| crystal | space group | method | result |
|---|---|---|---|
| Sr4CaB3N6 | Im-3m | r2SCAN | field gradient's asymmetry (B) 0.00; quadrupole coupling size (B) 3.42 MHz; highest NQR line (B) 1.71 MHz; field gradient Vzz (N) -0.89 ×10²¹ V/m²; field gradient's asymmetry (N) 0.00; quadrupole coupling size (N) 0.441 MHz |
| Cl6 Cs1 Na1 Th1 | P3̄1c | r2SCAN+rVV10 | field gradient's asymmetry (Th) 0.00; quadrupole coupling size (Th) 130 MHz; highest NQR line (Th) 39.1 MHz; field gradient Vzz (Cl) 2.53 ×10²¹ V/m²; field gradient's asymmetry (Cl) 0.38; quadrupole coupling size (Cl) 5.00 MHz |
| BaCu3Rh4O12 | Im-3 | r2SCAN+U | field gradient's asymmetry (Rh) 0.00; field gradient Vzz (O) 8.93 ×10²¹ V/m²; field gradient's asymmetry (O) 0.85; quadrupole coupling size (O) 5.53 MHz; highest NQR line (O) 1.50 MHz |
| Ir2 Pt1 Rh1 | R3m | r2SCAN | field gradient's asymmetry (Rh) 0.00 |
| Be1 Se4 Zn3 | P4̄3m | r2SCAN | field gradient's asymmetry (Se) 0.00 |
| Ga3 Ru1 Sc2 | P6₃/mmc | r2SCAN | field gradient's asymmetry (Sc) 0.00; field gradient's asymmetry (Ru) 0.00; field gradient Vzz (Ga) -8.51 ×10²¹ V/m²; quadrupole coupling size (Ga) 35.2 MHz; highest NQR line (Ga) 17.6 MHz |
| Fe1 Ir2 Ni1 | I4̄m2 | r2SCAN | field gradient's asymmetry (Fe) 0.00; field gradient Vzz (Ni) 0.77 ×10²¹ V/m²; field gradient's asymmetry (Ni) 0.00; quadrupole coupling size (Ni) 3.01 MHz; highest NQR line (Ni) 1.51 MHz |
| Fe1 Mn1 V2 | P4/mmm | r2SCAN | field gradient's asymmetry (Fe) 0.00 |